Calculated properties

DFT (r2SCAN) gives CoPt<sub>3</sub>Cu(0001) surface in #160 (slab: large) an adsorption energy of H by r2SCAN of -0.30 eV, an adsorption energy of OOH by r2SCAN of 4.31 eV and an adsorption energy of H less that of OOH by r2SCAN of -4.61 eV.